Simulation summary

Pb2CdS2Se (P3m1, no. 156) / GGA-PBEsol / cell volume V (6 atoms): 146.1 Å³ / volume per atom: 24.35 Å³